Computed values

Compound, Symmetry, Case, Functional, AMSET input longitudinal modulus [GPa]
Ag3TaTe4, P-43m, "temperature: 300, bands: hse06, carriers: electrons, doping: 19", strained cells' stresses (r2SCAN), 33